Q: What does r2SCAN+rVV10 give for K2TlAs (Pbcm)?
A: The average Bader charge of K is 0.74 e, the average Bader charge of Tl is -0.17 e and the average Bader charge of As is -1.32 e.

Task: estimate the r²SCAN result for PdCoNb2 (P4/mmm).
Answer: average Bader charge of Nb 0.82 e, average Bader charge of Co -0.76 e and average Bader charge of Pd -0.89 e

Q: What does r²SCAN give for IrFeTaTi (F-43m)?
A: The average Bader charge of Ti is 1.46 e, the average Bader charge of Ta is 1.15 e, the average Bader charge of Fe is -0.43 e and the average Bader charge of Ir is -2.19 e.

Q: What does r²SCAN give for BiPt2Pd6 (C2/m)?
A: The average Bader charge of Pd is -0.04 e, the average Bader charge of Pt is -0.31 e and the average Bader charge of Bi is 0.86 e.